Calculations on TaNi₃(010) grown on LaZn₅(112̄1), fit 3 with r²SCAN+rVV10 yield a work of separation of 3.76 J/m², a shortest distance across of 2.34 Å and a contact potential of 0.873 eV. Calculations on inverse spinel nickel ferrite (P4₁22) with HSE06 yield a calculated band gap of 3.01 eV. Calculations on ordered Sr₀.₅Ca₀.₅Cd (Fm3̄m) with HSE06 (remark: without LO-TO splitting) yield a highest zone-center phonon of 147 cm-1. With HSE06, we obtain for the thallium zinc niobium oxide Tl₄ZnNb₂O₈ (C2/m) a formation energy of -1.73 eV/atom. With r²SCAN+U and HSE06, we obtain for the manganese chromium oxide Mn₂CrO₅ (P2/c) an electronic permittivity of 6.87, an ionic permittivity of 7.56, a refractive index of 2.62, a birefringence of 0.190, a reflectance below the gap of 0.200 and an electronic polarisability of 12.6 Å³ per formula unit. Calculations on a (010)-oriented surface of CaMn₂O₄ marokite (2 O termination above 2 Mn) with r²SCAN+U yield an outer atoms move out from slab middle (O) of -0.15 Å. Calculations on V₂NbGa₂ intermetallic (P4/mbm) with optB88-vdW yield a density of states within about 0.2 eV of the Fermi level of 0.543 states/eV per atom. Calculations on the barium indium germanide Ba₂InGe (P2₁/m) with r2SCAN yield an elastic constant (C11) of 45.6 GPa, an elastic constant (C12) of 13.4 GPa, an elastic constant (C13) of 18.0 GPa, an elastic constant (C22) of 59.5 GPa, an elastic constant (C23) of 17.5 GPa and an elastic constant (C33) of 52.7 GPa. With WC, we obtain for Fe substituting for Co in CoAg₄Al₃ intermetallic (Pmm2) (1/4 substitution) (remark: doubtful: it includes the strain energy of another functional's geometry) a substitution energy of 0.31 eV. With r²SCAN+rVV10, we obtain for C₅H₄O₂N₂ (P2₁/m) a mean Bader basin volume (C) of 8.2 Å³, a mean Bader basin volume (H) of 4.5 Å³, a mean Bader basin volume (O) of 17.1 Å³ and a mean Bader basin volume (N) of 14.4 Å³. With r²SCAN+rVV10, we obtain for GeO₄Pd (C2/m) a bulk modulus of 88 GPa. Calculations on AgCu₂Al intermetallic (I4/mmm) with HSE06 yield a lowest optical phonon at the zone centre (negative if imaginary) of 129.9 cm⁻¹. Calculations on a Pb vacancy defect in PbB₄O₇ (lead tetraborate) (Pmn2₁) with r²SCAN with HSE06 band edges yield a unpaired electrons (charge -1) of 1 and a unpaired electrons (charge -2) of 0.00. With HSE06, we obtain for the strontium scandium fluoride Sr₂ScF₇ (P2₁/c) an electronic permittivity of 2.27, a refractive index of 1.51, a birefringence of 0.007, a reflectance below the gap of 0.041 and an electronic polarisability of 9.67 Å³ per formula unit. Calculations on hole transport in ordered Mg₀.₅Hg₀.₅Se (P3m1) with r²SCAN with spin–orbit coupling (remark: The undoped crystal's own electrons and holes change the coefficient by 10 μV/K or more up to 10¹⁸ per cm³ at 600 K and up to 10¹⁹ at 900 K, and the second set's often at heavier doping and lower temperature too. Those values, of which some even have their sign reversed, hang on the gap, and on giving electrons and holes the same relaxation time. r2SCAN usually makes a gap too narrow. HSE06 gives these bands a gap of 1.03 eV) yield a Seebeck coefficient at 300 K (doping 1e+18 per cm³) of 464 μV/K, a Seebeck coefficient at 300 K (doping 1e+19 per cm³) of 277 μV/K, a Seebeck coefficient at 300 K (doping 1e+20 per cm³) of 142 μV/K and a Seebeck coefficient at 300 K (doping 1e+21 per cm³) of 49 μV/K. Calculations on amorphous silicon-carbon-hydrogen (32 at.% Si, 57 at.% C and 11 at.% H, density 2.362 g/cm³) with r²SCAN+rVV10 (remark: a learned potential made the glass; this method failed its lab check; its conductivities tend to be low) yield a Allen-Feldman thermal conductivity at 300 K of 0.998 W/(m K) and a thermal diffusivity at 300 K of 0.532 mm²/s. Calculations on SrMg₃Ga intermetallic (Cmcm) with optB86b-vdW (remark: doubtful: it includes the strain energy of another functional's geometry) yield a formation energy of -0.17 eV/atom. Calculations on Zn(AsF₆)₂ (zinc hexafluoroarsenate) (P1̄) with r²SCAN+rVV10 yield a formation energy of -2.38 eV/atom. Calculations on Na3LaNd2Te6 (C2/m) with r²SCAN+rVV10 yield a distance to the next valence band of 0.00 eV. Calculations on Ca3Au8Bi (P3m1) with r2SCAN yield a plasma frequency of 3.41 eV, a rms Fermi velocity of 5.52 ×10⁵ m/s, a resistivity times mean free path of 24.7 ×10⁻¹⁶ Ω m², a lowest plasma frequency of 3.16 eV, a highest plasma frequency of 3.53 eV and a resistivity times mean free path along best axis of 22.6 ×10⁻¹⁶ Ω m². With r²SCAN+rVV10, we obtain for BiSeTe (C2/m) an electron mass (along c) of 0.049 m_e, an electron mass (along b) of 3.0 m_e and an electron mass (normal to the bc plane) of 9.4 m_e. Calculations on F₄O₂Rb₂Se (I4/m) (in the Rb₂TeO₂F₄ lattice) with HSE06 yield a calculated smallest direct gap of 5.350 eV. Calculations on Na3Co(CO3)2Cl (Fd-3) with r²SCAN+U yield a bulk modulus of 55 GPa. Calculations on an Ag interstitial defect in 1T-titanium disulfide (P3̄m1) with a hydrogen-like model (on r²SCAN+rVV10's band mass) (remark: a hydrogen-like estimate) yield a defect's donor level, below the conduction-band bottom of 0.00 eV and a defect's deepest level, from the nearer band edge of 0.00 eV. With PET-MAD-S 1.6+D3(BJ) (machine-learned potential), we obtain for the tantalum telluride TaTe₃ (P2₁/m) a volume of 27.3 Å³/atom. With r2SCAN, we obtain for a neutral F vacancy defect (on the site with bonds of Y 2.29, Y 2.30, Y 2.50 Å) in YF₃ (yttrium fluoride) (orthorhombic, neutral charge state, unpaired electrons: 1) (remark: not checked against measurements) a formation energy (against half a free F2 molecule) of 6.91 eV. Calculations on a (100)-oriented surface of Ti₄MoBi intermetallic (C2/m) (14.3 Å thick film) with PBEsol+DMFT yield a largest lasting moment of a d shell in the paramagnet of 0.525 μB, a largest instantaneous moment of a d shell of 1.747 μB and a mass enhancement of the quasiparticles of 1.312. Calculations on ordered HfTe₀.₅Se₁.₅ (Cm) with rVV10 yield a density of states within about 0.4 eV of the Fermi level of 0.159 states/eV per atom and an energy of mixing from HfSe2 and HfTe2 in the P-3m1 structure of 7.272 meV/atom. Calculations on C₂₀H₃₄N₄O₁₈U₂ (P1̄) with HSE06 yield a calculated band gap of 3.05 eV. Calculations on the calcium tin arsenide CaSnAs₂ (I4̄2d) with AK13 yield an electron effective mass of 0.75 m_e. With r²SCAN with HSE06's shift, we obtain for a-Te₀.₃₈Se₀.₃₇Ge₀.₂₅ (remark: a learned potential made the glass) a refractive index at 1550 nm of 3.207. With r2SCAN, we obtain for Sr₂Rh₃PtGa₄ intermetallic (P4̄m2) a states at the Fermi level per eV per atom of its element (Sr 4d) of 0.30, a states at the Fermi level per eV per atom of its element (Rh 4d) of 0.38, a states at the Fermi level per eV per atom of its element (Pt 5d) of 0.11, a states at the Fermi level per eV per atom of its element (Ga 4s) of 0.059 and a states at the Fermi level per eV per atom of its element (Ga 4p) of 0.35.